Calculated properties

crystal  symmetry  case  method  result
AgGa₃  Pmm2, #25  spin-orbit: if heavy  r2SCAN  logarithmic average phonon frequency ω_log 8.0 meV; clean-limit London penetration depth (r2SCAN, with any spin-orbit correction) 33 nm; intrinsic coherence length ξ0 (r²SCAN, SOC-corrected where applicable) 203 nm; relative spread of the superconducting gap over the Fermi surface (r2SCAN, with any SOC correction) 41 %; λ⟨ω²⟩ (r2SCAN, with any SOC correction) 105 meV²
NbTcN  P4/nmm, #129  -  PBEsol  logarithmic average phonon frequency ω_log 23.7 meV; defect-free London length λL 46 nm; superconducting coherence length in the clean limit 119 nm; Fermi-surface variation of the superconducting energy gap Δ 92 %; electron–phonon coupling constant times mean square phonon energy 538 meV²